compound; symmetry; theory; result
D022 NbAl3; I4/mmm; PET-MAD-S 1.6 (machine-learned potential); "cell volume V (Z = 2) 126.1 Å³; volume per atom 15.76 Å³"
ordered Ta0.75Nb0.25NO; C2; DFT-PBEsol; "cell volume V (24 atoms) 312.7 Å³; volume per atom 13.03 Å³"
ordered Mg0.5Zn0.5GeAs2; Pc; HISS; "cell volume V 373.9 Å³; number of atoms in the cell 16"
TiTaAl6; C2/m; PET-OMAD-S (machine-learned potential); "cell volume V 249.1 Å³; number of atoms in the cell 16"
Li5Sc6Mg2Al5; P4/mmm; DFT-PBEsol; cell volume V (18 atoms) 353.7 Å³
SrTiNb2N5; C2/m; DFT-r2SCAN; cell volume V (72 atoms) 945.4 Å³
AlW5; C2/m; DFT (LDA); "cell volume V (12 atoms) 182.6 Å³; volume per atom 15.22 Å³"
Li2MoF6; P312; OFR2; cell volume V (Z = 1) 98.03 Å³
Li3LaI6; C2; r²SCAN+rVV10; "cell volume V 688.0 Å³; number of atoms in the cell 20"
Gd2NiAl4Si2; I4/mmm; DFT-PBEsol; "cell volume V (Z = 2) 320.6 Å³; volume per atom 17.81 Å³"
CeCdV2O8; I-4m2; DFT-r2SCAN; "cell volume V 323.8 Å³; number of formula units Z 2"
L12 PdCu3; -; LDA+SOC; cell volume V (4 atoms) 47.10 Å³
YPtAuAg; I-4m2; DFT-r2SCAN; cell volume V (8 atoms) 150.1 Å³
Zn2SiO4-I; -; DFT-PBEsol; "cell volume V (hexagonal axes) 1566 Å³; number of formula units Z 18"
Li3PuAs2; P-3m1; DFT-r2SCAN; "cell volume V 109.0 Å³; number of atoms in the cell 6"
Sc4AlBN6; P3m1; DFT-PBEsol; "cell volume V 147.2 Å³; number of atoms in the cell 12"
B3N2As; I-4m2; DFT-PBEsol; "cell volume V 97.56 Å³; number of formula units Z 2; volume per atom 8.130 Å³"
ZnZrO3; R3c; rigid-ion Morse (force field); cell volume V (hexagonal axes, Z = 6) 346.2 Å³
Hg3SeTe2; I-4m2; DFT-PBEsol; "cell volume V 392.3 Å³; number of atoms in the cell 12; volume per atom 32.69 Å³"
In; C2/m; DFT-PBE; cell volume V (2 atoms) 55.15 Å³
GdTlPo2; R-3m; r²SCAN+rVV10; "cell volume V (hexagonal axes, Z = 3) 439.8 Å³; volume per atom 36.65 Å³"
MoNiAg2Al6; Amm2; DFT-r2SCAN; cell volume V (Z = 2) 298.1 Å³
RbReO4; Pbcn; DFT-r2SCAN; "cell volume V 480.7 Å³; number of atoms in the cell 24"
InPb2Te; R-3m; DFT-PBE; "cell volume V (hexagonal axes) 400.3 Å³; number of formula units Z 3"